Calculated properties

r2SCAN run on Ru2GaAl [P4/mmm] finished: unscreened Drude plasma energy = 7.45 eV, smallest principal value of unscreened ħω_p = 7.34 eV, lowest plasmon energy = 20.11 eV, localised surface plasmon Q factor (−ε_1/ε_2) for 633 nm light = 0.63, solar absorptance at zero transmittance = 33 %, luminous transmittance of a 10 nm thick film = 59 %